According to r²SCAN, Fe3Pd4 (R3) (remark: doubtful: the average over energy may be far from the value at the Fermi level itself, and can even change the other way) has a density of states within about 0.2 eV of the Fermi level of 0.713 states/eV per atom.